Simulation summary

r²SCAN predicts that VNa3O3S [R3c] has an electron mass (in the ab plane) of 8.2 m_e and an electron mass (along c) of 6.3 m_e.